DFT results

1. monoclinic CaGe2VO7 (C2): r²SCAN+U total spin moment 1.00 μB per formula unit
2. monoclinic CaCuGe2O6 (C2/c): r²SCAN total spin moment 0.00 μB per formula unit
3. Fe3Pt4Ni2 (C2/m): HSE12s total spin moment 13.72 μB per formula unit
4. trigonal CeAuSiH (P-3m1): r²SCAN total spin moment 0.00 μB per formula unit
5. LiAl7As6S2 (Pbam): r²SCAN+rVV10 total spin moment 0.00 μB per formula unit
6. monoclinic Cs2RbCa2Mo2O8(AsO4) (C2/c): r²SCAN total spin moment 0.00 μB per formula unit
7. Li7Mn5O12 (P2/m): GGA-PBEsol (remark: another spin order may be lower) total spin moment 12.0 μB per formula unit
8. rhombohedral CoTaTe (R-3m): r²SCAN+rVV10 total spin moment 0.00 μB per formula unit
9. monoclinic TiCl3 (C2/m): r²SCAN+U+rVV10 (remark: the magnetic order is undecided) total spin moment 1.0 μB per formula unit
10. tetragonal Hf3GeSi2O12 (I41/a): r²SCAN total spin moment 0.00 μB per formula unit
11. orthorhombic InMo3N5 (Cmcm): r²SCAN total spin moment 0.00 μB per formula unit
12. tetragonal KAl2SbO6 (I4/mmm): r²SCAN total spin moment 0.00 μB per formula unit
13. Cd3MnTe2Se2 (C2): r²SCAN total spin moment 0.00 μB per formula unit
14. Mn7Sb8 (P-3m1): r²SCAN+rVV10 total spin moment 24.31 μB per formula unit
15. tetragonal La2IrPt3As4 (P-4m2): r²SCAN total spin moment 0.42 μB per formula unit
16. monoclinic ScAsTe3 (C2/m): r²SCAN+rVV10 total spin moment 0.00 μB per formula unit